Q: What does DFT (r2SCAN) give for Sc2C (Fd-3m)?
A: The colour CIELAB (L*) is 74, the colour CIELAB (a*) is -2, the colour CIELAB (b*) is 28 and the colour CIELAB (C*) is 28.

Task: estimate the DFT (r2SCAN) result for intermetallic Y4In3Al (P4/mmm, #123).
Answer: colour CIELAB (L*) 82, colour CIELAB (a*) 1, colour CIELAB (b*) -1 and colour CIELAB (C*) 1

Task: estimate the DFT (r2SCAN) result for intermetallic HfNbFe2 (P4/mmm, #123).
Answer: colour CIELAB (L*) 80, colour CIELAB (a*) 0.00, colour CIELAB (b*) 2 and colour CIELAB (C*) 2

Task: estimate the DFT (r2SCAN) result for intermetallic Sc2NiCuGa4 (Amm2, #38).
Answer: colour CIELAB (L*) 78, colour CIELAB (a*) 2, colour CIELAB (b*) 3 and colour CIELAB (C*) 4

Task: estimate the DFT (r2SCAN) result for intermetallic CaLaCu4 (Immm, #71).
Answer: colour CIELAB (L*) 78, colour CIELAB (a*) 10, colour CIELAB (b*) 5 and colour CIELAB (C*) 11

Q: What does DFT (r2SCAN) give for intermetallic YMg5Ag6 (P2/m, #10)?
A: The colour CIELAB (L*) is 90, the colour CIELAB (a*) is -1, the colour CIELAB (b*) is 3 and the colour CIELAB (C*) is 3.

Task: estimate the DFT (r2SCAN) result for Ca2Ni4InSi3 (P-4m2).
Answer: colour CIELAB (L*) 79, colour CIELAB (a*) -1, colour CIELAB (b*) 5 and colour CIELAB (C*) 6

Q: What does r2SCAN+rVV10 give for gold indium antimonide (AuInSb2) (P2/m, #10)?
A: The colour CIELAB (L*) is 90, the colour CIELAB (a*) is 0.00, the colour CIELAB (b*) is 1 and the colour CIELAB (C*) is 1.

Q: What does DFT (r2SCAN) give for BaZn6Al2 (P4/mmm)?
A: The colour CIELAB (L*) is 85, the colour CIELAB (a*) is -1, the colour CIELAB (b*) is -5 and the colour CIELAB (C*) is 5.

Task: estimate the DFT (r2SCAN) result for strontium indium aluminum silicide (Sr3InAlSi2) (Imm2, #44).
Answer: colour CIELAB (L*) 71, colour CIELAB (a*) -2, colour CIELAB (b*) -1 and colour CIELAB (C*) 3

Task: estimate the DFT (r2SCAN) result for La3Ag9Ga2 (Immm).
Answer: colour CIELAB (L*) 84, colour CIELAB (a*) -1, colour CIELAB (b*) 6 and colour CIELAB (C*) 6

Task: estimate the DFT (r2SCAN) result for intermetallic MgTi2Ni3 (P4/mmm, #123).
Answer: colour CIELAB (L*) 71, colour CIELAB (a*) 0.00, colour CIELAB (b*) -6 and colour CIELAB (C*) 6

Q: What does DFT (r2SCAN) give for ytterbium selenide (YbSe2) (P4/nmm, #129)?
A: The colour CIELAB (L*) is 80, the colour CIELAB (a*) is -5, the colour CIELAB (b*) is 25 and the colour CIELAB (C*) is 26.

Task: estimate the DFT (r2SCAN) result for FePd8 (I4/mmm).
Answer: colour CIELAB (L*) 87, colour CIELAB (a*) 0.00, colour CIELAB (b*) 3 and colour CIELAB (C*) 3

Task: estimate the DFT (r2SCAN) result for Nb4Al2CN (P-3m1).
Answer: colour CIELAB (L*) 75, colour CIELAB (a*) 3, colour CIELAB (b*) 2 and colour CIELAB (C*) 3

Q: What does DFT (r2SCAN) give for intermetallic Mg4In2Bi (Cmcm, #63)?
A: The colour CIELAB (L*) is 87, the colour CIELAB (a*) is 1, the colour CIELAB (b*) is -2 and the colour CIELAB (C*) is 2.